First-principles data

At the optPBE-vdW level, Al6AuNiPt2 (#156) shows a cell volume V (Z = 1) of 161.6 Å³.

According to SG4, CoLaSn4 (#63) has a cell volume V (Z = 4) of 545.9 Å³.

At the PBE level, AlAuY (#216) shows a unit cell volume (12 atoms) of 288.1 Å³.

According to PBE, Bi2CsO4Tl (#5) has a unit cell volume (16 atoms) of 418.2 Å³.

According to PET-OMAD-S (machine-learned potential), AgPdZr (#107) has a unit cell volume (Z = 2) of 104.8 Å³.

At the r2SCAN level, La6LuGaO (F-43m) shows a unit cell volume (Z = 4) of 1096 Å³.

At the r2SCAN level, lead-zinc melilite (O7Pb2Si2Zn) shows a conventional cell volume (Z = 2) of 341.0 Å³.

According to BLYP, AlCo2Fe (#123) has a unit cell volume (4 atoms) of 48.06 Å³.

According to PBEsol, AsO7PSi (#4) has a volume of the conventional unit cell of 202.7 Å³ and a number of atoms in the cell of 20.

At the r2SCAN level, B4CoLaOs3 (#2) shows a volume of the conventional unit cell (Z = 2) of 223.0 Å³.

At the r2SCAN level, CoGaMn2 (#40) shows a unit cell volume (Z = 8) of 422.4 Å³.

At the r2SCAN level, Al3MoSc2Ti2 (#119) shows a unit cell volume (16 atoms) of 277.8 Å³.

At the r2SCAN level, GeIr (#14) shows a unit-cell volume (8 atoms) of 121.0 Å³.

At the r2SCAN level, Ti3N (P6322) shows a cell volume of 110.2 Å³, a number of formula units Z of 2 and a volume per atom of 13.78 Å³.

At the r2SCAN level, AgCu4Ta (#216) shows a volume of the unit cell of 316.1 Å³ and a number of formula units Z of 4.

According to r2SCAN, Ga (Pnnm) has a cell volume V (6 atoms) of 115.6 Å³.

At the r2SCAN level, LiNbO3-type MgO3Si shows a volume of the unit cell (hexagonal axes) of 250.9 Å³ and a number of formula units Z of 6.

According to r2SCAN, Sr2NiIr3 (P63/mmc) has a volume of the conventional unit cell of 223.6 Å³ and a number of formula units Z of 2.

According to r²SCAN+rVV10, O7P2Ti (#2) has a unit cell volume of 255.4 Å³, a number of formula units Z of 2 and a volume per atom of 12.77 Å³.

According to r2SCAN, AgBaSn (#129) has a volume of the unit cell of 190.6 Å³ and a number of atoms in the cell of 6.

At the r²SCAN+rVV10 level, Nb2Ni (#140) shows a cell volume of 185.4 Å³ and a number of formula units Z of 4.

At the r2SCAN level, Al3Cu10 (#176) shows a conventional cell volume of 311.7 Å³, a number of atoms in the cell of 26 and a volume per atom of 11.99 Å³.

At the r2SCAN level, Al2S6Zn3 (#5) shows a cell volume V of 449.2 Å³ and a number of atoms in the cell of 22.

At the HSE06 level, HgCr2O4 (Fd-3m) shows a volume of the conventional unit cell of 651.3 Å³ and a number of formula units Z of 8.

According to SevenNet-l3i5 (machine-learned potential), NbO6TaV (#102) (remark: not the ground state) has a cell volume (18 atoms) of 217.4 Å³.

According to r²SCAN+rVV10, Ca5KSb3 (#129) has a unit cell volume (18 atoms) of 597.2 Å³.

At the r2SCAN level, ordered In0.5Al0.5S (#140) shows a cell volume V (16 atoms) of 365.1 Å³ and a volume per atom of 22.82 Å³.

At the r2SCAN level, C3N3TlZn (#167) shows a unit cell volume (hexagonal axes) of 1031 Å³ and a number of atoms in the cell of 48.

At the r2SCAN level, AuRuTa2 (#25) shows a unit-cell volume of 1200 Å³ and a number of atoms in the cell of 72.

According to PET-OMAD-S (machine-learned potential), Mg6LaSc (P4/mmm) has a cell volume of 193.0 Å³ and a number of formula units Z of 1.

According to SevenNet-0 (machine-learned potential), ordered MgS0.5Se0.5 (#59) has a unit cell volume of 155.3 Å³ and a number of atoms in the cell of 8.

At the HSE06 level, ZrNb4 (R-3m) shows a unit-cell volume (hexagonal axes, 15 atoms) of 281.2 Å³.